DFT results

Q: What does DFT-r2SCAN give for Au3NbTe4 (Fmm2)?
A: The conventional cell volume (32 atoms) is 962.2 Å³ and the volume per atom is 30.07 Å³.

Q: What does DFT-PBE give for orthorhombic TiV2Si4Sb2 (Cmcm)?
A: The conventional cell volume (Z = 4) is 570.2 Å³ and the volume per atom is 15.84 Å³.

Q: What does DFT-PBEsol give for rhombohedral Fe3Au3O8 (R32)?
A: The conventional cell volume (hexagonal axes, Z = 3) is 501.2 Å³.

Q: What does DFT-r2SCAN give for cubic CePt3 (Pm-3m)?
A: The conventional cell volume (4 atoms) is 71.28 Å³ and the volume per atom is 17.82 Å³.

Q: What does HSEsol give for orthorhombic RbTaSe3 (Cmc2_1)?
A: The conventional cell volume is 570.4 Å³ and the number of formula units Z is 4.

Q: What does r2SCAN+D3(BJ) give for orthorhombic GeP (Cmc2_1)?
A: The conventional cell volume (Z = 24) is 1044 Å³.

Q: What does SevenNet-l3i5 (machine-learned potential) give for orthorhombic SrPtSi3 (Fmm2)?
A: The conventional cell volume is 375.7 Å³, the number of formula units Z is 4 and the volume per atom is 18.78 Å³.

Task: estimate the PET-OMat-S (machine-learned potential) result for tetragonal ScAgTe2 (P-42_1m).
Answer: conventional cell volume (8 atoms) 215.4 Å³

Task: estimate the PET-OMat-S (machine-learned potential) result for cubic Ti4Ni3PtSi4 (P-43m).
Answer: conventional cell volume (12 atoms) 181.6 Å³ and volume per atom 15.14 Å³

Q: What does DFT-PBEsol give for monoclinic InAlSe2 (C2/c)?
A: The conventional cell volume is 400.3 Å³ and the number of atoms in the cell is 16.

Task: estimate the DFT-r2SCAN result for orthorhombic LiGaO2 (Pna2_1).
Answer: conventional cell volume (16 atoms) 171.5 Å³

Q: What does DFT-r2SCAN give for rhombohedral Cr2InTaO6 (R3)?
A: The conventional cell volume (hexagonal axes, 30 atoms) is 343.8 Å³.

Task: estimate the rev-vdW-DF2 result for CCl4 (Fdd2).
Answer: conventional cell volume 1030 Å³ and number of formula units Z 8

Task: estimate the DFT (LDA) result for monoclinic Cs2ScAlTe4 (C2).
Answer: conventional cell volume (Z = 2) 616.4 Å³

Q: What does MACE-MPA-0 (machine-learned potential) give for tetragonal ZrCo3Al2 (P4/mmm)?
A: The conventional cell volume (Z = 1) is 78.81 Å³ and the volume per atom is 13.14 Å³.

Q: What does SevenNet-0 (machine-learned potential) give for tetragonal GaNO4 (I-4)?
A: The conventional cell volume is 145.8 Å³, the number of formula units Z is 2 and the volume per atom is 12.15 Å³.

Q: What does DFT-r2SCAN give for hexagonal MoRe2Tc3 (P-62m)?
A: The conventional cell volume (Z = 1) is 87.78 Å³.

Q: What does vdW-DF-cx give for AsTe (P21/c)?
A: The conventional cell volume is 210.3 Å³, the number of formula units Z is 4 and the volume per atom is 26.29 Å³.

Task: estimate the DFT-r2SCAN result for tetragonal Cs5AgO2Te (P4/mmm).
Answer: conventional cell volume 355.2 Å³ and number of formula units Z 1

Task: estimate the DFT-r2SCAN result for cubic TiNi3 (Fm-3m).
Answer: conventional cell volume 185.9 Å³ and number of atoms in the cell 16

Task: estimate the MACE-MPA-0 (machine-learned potential) result for Ba2NbTiO6 (P4/mmm).
Answer: conventional cell volume (Z = 1) 137.9 Å³

Task: estimate the rVV10 result for trigonal TiZr3SSe7 (P3m1).
Answer: conventional cell volume 297.6 Å³, number of atoms in the cell 12 and volume per atom 24.80 Å³

Q: What does DFT (LDA) give for orthorhombic Sn4CSi3 (Pmm2)?
A: The conventional cell volume is 188.5 Å³ and the number of formula units Z is 1.

Q: What does PET-OMAD-S (machine-learned potential) give for CaZnSi (P63/mmc)?
A: The conventional cell volume (6 atoms) is 122.1 Å³ and the volume per atom is 20.36 Å³.